First-principles data

tetragonal Pr2Dy2Bi2O8BrCl [P4mm, #99] / DFT (r2SCAN) (remark: 4f moments left out) / total magnetic moment 0.00 μB per formula unit
Co2Cu3In5 [P3m1] / DFT (r2SCAN) (remark: another spin order may be lower) / total magnetic moment 2.57 μB per formula unit
ZrVSnS6 [P3m1] / r2SCAN+rVV10 (remark: another spin order may be lower) / total magnetic moment 1.00 μB per formula unit
tetragonal CeMnGe [P4/nmm, #129] / DFT (r2SCAN) / total magnetic moment 0.00 μB per formula unit
cubic Sc46Ta15Al47 [Fm-3m, #225] / DFT (r2SCAN) (remark: the magnetic order is undecided) / total magnetic moment 1.80 μB per formula unit
rhombohedral Ca4PdO6 [R-3c, #167] / DFT (r2SCAN) / total magnetic moment 0.00 μB per formula unit
triclinic RuSb2Te [P-1, #2] / r2SCAN+rVV10 / total magnetic moment 0.00 μB per formula unit
hexagonal Co3Zn [P-6m2, #187] / DFT (r2SCAN) (remark: another spin order may be lower) / total magnetic moment 5.21 μB per formula unit
cubic sodium gallate [Fd-3m, #227] / DFT (r2SCAN) / total magnetic moment 0.00 μB per formula unit
trigonal NiW2S4F2 [P-3m1, #164] / DFT (r2SCAN) / total magnetic moment 0.00 μB per formula unit
trigonal SrLa4Si3O13 [P-3, #147] / DFT (r2SCAN) / total magnetic moment 0.00 μB per formula unit
orthorhombic bismuth antimonide [Pnma, #62] / r2SCAN+D4 / total magnetic moment 0.00 μB per formula unit
monoclinic Tl2MnBr4 [P2_1/m, #11] / r2SCAN+U+rVV10 / total magnetic moment 0.00 μB per formula unit
In2ZrF6 [P-3m1] / DFT (r2SCAN) / total magnetic moment 0.00 μB per formula unit
monoclinic zirconium molybdate [C2/c, #15] / DFT (r2SCAN) / total magnetic moment 0.00 μB per formula unit
hexagonal VW3Se6Te2 [P-6m2, #187] / DFT (r2SCAN) (remark: another spin order may be lower) / total magnetic moment 0.99 μB per formula unit
hexagonal Hf5NiPb3 [P6_3/mcm, #193] / r2SCAN+rVV10 / total magnetic moment 0.00 μB per formula unit
tetragonal Co2ZnSn [P4/mmm, #123] / DFT (r2SCAN) / total magnetic moment 0.00 μB per formula unit
tetragonal FeNiP [P4/nmm, #129] / DFT (r2SCAN) / total magnetic moment 0.00 μB per formula unit
LiAuGa2Te4 [I-42m] / r2SCAN+rVV10 / total magnetic moment 0.00 μB per formula unit
Mn4FeRu3Ni4In4 [P-43m] / hybrid DFT (HSE06) (remark: another spin order may be lower) / total magnetic moment 22.05 μB per formula unit
IrPtBe3 [I4mm] / r2SCAN+rVV10 / total magnetic moment 0.00 μB per formula unit
Mg4Nb2O9 [P-3c1] / DFT (r2SCAN) / total magnetic moment 0.00 μB per formula unit
cubic SrMgZrVO6 [F-43m, #216] / vdW-DF-C09 (remark: another spin order may be lower) / total magnetic moment 0.98 μB per formula unit
rhombohedral KBi2InO6 [R3, #146] / DFT (r2SCAN) / total magnetic moment 0.00 μB per formula unit
K2Gd4MgHf2O12 [C2/c] / DFT (r2SCAN) (remark: the magnetic order is undecided) / total magnetic moment 0.00 μB per formula unit
tetragonal NiRh3Ir12 [P4/mmm, #123] / DFT (r2SCAN) / total magnetic moment 2.02 μB per formula unit
CoMn2SnO6 [R3] / DFT (LDA) (remark: another spin order may be lower) / total magnetic moment 8.96 μB per formula unit
tetragonal Sc2TcAg2 [I4/mmm, #139] / DFT (r2SCAN) / total magnetic moment 0.00 μB per formula unit
trigonal Ag2InGaO4 [P-3m1, #164] / DFT (r2SCAN) / total magnetic moment 0.00 μB per formula unit
tetragonal Gd2RhAg [P4/mmm, #123] / DFT (r2SCAN) (remark: the magnetic order is undecided) / total magnetic moment 0.00 μB per formula unit
rhombohedral Cr3IrS6 [R-3, #148] / DFT (r2SCAN) / total magnetic moment 3.0 μB per formula unit